Computed values

HfTa3Pt8 (Immm) by MACE-MPA-0 (machine-learned potential) -> Hill shear modulus 73.10 GPa, VRH Young's modulus 199.1 GPa, highest zone-center phonon frequency of the computed cell 162.8 cm^-1, Poisson's ratio (Voigt–Reuss–Hill average) 0.361, longitudinal sound velocity v_l (polycrystalline) 4.221 km s⁻¹, polycrystalline transverse sound velocity 1.966 km s⁻¹
OsAgCsO₄ (I-4) by MACE-MPA-0 (machine-learned potential) -> Hill shear modulus 3.58 GPa, VRH Young's modulus 10.06 GPa, C11 30.52 GPa, C12 11.53 GPa, C13 13.55 GPa, C33 20.28 GPa
MgP₂ (I4₁22) by MACE-MPA-0 (machine-learned potential) -> Hill shear modulus 12.30 GPa, VRH Young's modulus 33.73 GPa, C11 47.64 GPa, C12 39.74 GPa, C13 37.60 GPa, C33 73.55 GPa
Pb₇MgSe₈ (C2/m) by PET-OMAD-S (machine-learned potential) -> Hill shear modulus 22.64 GPa, VRH Young's modulus 58.69 GPa, Poisson's ratio (Voigt–Reuss–Hill average) 0.296, longitudinal sound velocity v_l (polycrystalline) 3.131 km s⁻¹, polycrystalline transverse sound velocity 1.685 km s⁻¹, Θ_D (elastic) 185.7 K
CaSF (C2/m) by SevenNet-0 (machine-learned potential) -> Hill shear modulus 13.84 GPa, VRH Young's modulus 37.60 GPa, Poisson's ratio (Voigt–Reuss–Hill average) 0.358, longitudinal sound velocity v_l (polycrystalline) 4.919 km s⁻¹, polycrystalline transverse sound velocity 2.312 km s⁻¹, Θ_D (elastic) 288.0 K
Sr3Mg2Ag2Bi4 (P-3m1) by r2SCAN -> Hill shear modulus 24.91 GPa, VRH Young's modulus 61.80 GPa, C11 86.65 GPa, C12 33.80 GPa, C13 18.47 GPa, C33 55.69 GPa
CaCo2Ga2 (I4/mmm), on the lattice of CaCo2Si2 by PET-OMat-S (machine-learned potential) -> Hill shear modulus 34.34 GPa, VRH Young's modulus 95.14 GPa, C11 158.1 GPa, C12 115.3 GPa, C13 131.7 GPa, C33 186.2 GPa
CsMgCuSe2 (Cmme) by MACE-MPA-0 (machine-learned potential) -> Hill shear modulus 8.25 GPa, VRH Young's modulus 20.93 GPa, Poisson's ratio (Voigt–Reuss–Hill average) 0.269, longitudinal sound velocity v_l (polycrystalline) 2.521 km s⁻¹, polycrystalline transverse sound velocity 1.417 km s⁻¹, Θ_D (elastic) 150.0 K
Al₃Cu₃Ru₄ (Cm) by PET-OMat-S (machine-learned potential) -> Hill shear modulus 58.74 GPa, VRH Young's modulus 158.3 GPa, Poisson's ratio (Voigt–Reuss–Hill average) 0.348, longitudinal sound velocity v_l (polycrystalline) 5.458 km s⁻¹, polycrystalline transverse sound velocity 2.638 km s⁻¹, Θ_D (elastic) 372.6 K
LaKGe₂O₆ (Imm2) by LC-ωPBE (remark: doubtful: the cell is unstable against strain in DFT) -> Hill shear modulus 142.1 GPa, VRH Young's modulus 351.7 GPa, Poisson's ratio (Voigt–Reuss–Hill average) 0.237, longitudinal sound velocity v_l (polycrystalline) 7.990 km s⁻¹, polycrystalline transverse sound velocity 4.688 km s⁻¹, Θ_D (elastic) 700.7 K
Pb6S2TeSe3 (Cm) by PBEsol -> Hill shear modulus 29.75 GPa, VRH Young's modulus 75.34 GPa, highest zone-center phonon frequency of the computed cell 194.3 cm^-1, excess enthalpy over a mechanical mixture of P-3m1 Pb₃STe₂ and P-3m1 Pb₃SSe₂ 5.829 meV/atom, Poisson's ratio (Voigt–Reuss–Hill average) 0.266, longitudinal sound velocity v_l (polycrystalline) 3.375 km s⁻¹
ordered Hf₀.₅Ti₀.₅O₂ (I4₁/amd) by r2SCAN -> Hill shear modulus 48.64 GPa, VRH Young's modulus 135.7 GPa, C11 353.4 GPa, C12 137.3 GPa, C13 141.2 GPa, C33 387.0 GPa